First-principles data

Within r2SCAN+rVV10 with HSE06 band edges, 1L-SnS/1L-Cu2WS4 is found to have a conduction band step from Cu2WS4 to SnS of 0.783 eV.

MoSe2 on Bi2Se3 was studied in r2SCAN+rVV10 with HSE06 band edges, where its conduction band step from Bi2Se3 to MoSe2 equals 1.54 eV.

1L-MoSeS/1L-HfSe2 was studied in r2SCAN+rVV10 with HSE06 band edges, where its conduction band step from HfSe2 to MoSeS equals 0.389 eV.

Within r2SCAN+rVV10 with HSE06 band edges, 1L-WTe2/1L-BiITe (remark: unreliable, as it has next to no gap) is found to have a conduction band step from BiITe to WTe2 of 0.991 eV.

Within r2SCAN+rVV10 with HSE06 band edges, 1L-ZnPS3/1L-GeS is found to have a conduction band step from GeS to ZnPS3 of -0.251 eV.

1L-SiH/1L-In2Se3-tet was studied in r2SCAN+rVV10 with HSE06 band edges, where its conduction band step from In2Se3-tet to SiH equals 1.37 eV.

1L-WTe2/1L-MoSTe was studied in r2SCAN+rVV10 with HSE06 band edges, where its conduction band step from MoSTe to WTe2 equals -0.304 eV.

1L-PtSeTe/1L-Mo0.5W0.5S2 was studied in r2SCAN+rVV10 with HSE06 band edges, where its conduction band step from Mo0.5W0.5S2 to PtSeTe equals 0.230 eV.

1L-PbFI/1L-WTe2 was studied in r2SCAN+rVV10 with HSE06 band edges, where its conduction band step from WTe2 to PbFI equals -0.644 eV.

Within r2SCAN+rVV10 with HSE06 band edges, PtTeSe on SnSe2 is found to have a conduction band step from SnSe2 to PtTeSe of 0.560 eV.

Within r2SCAN+rVV10 with HSE06 band edges, Bi2Te2S on MoTeS is found to have a conduction band step from MoTeS to Bi2Te2S of -0.208 eV.

Within r2SCAN+rVV10 with HSE06 band edges, 1L-ZrSe2/1L-PbI2 is found to have a conduction band step from PbI2 to ZrSe2 of -0.659 eV.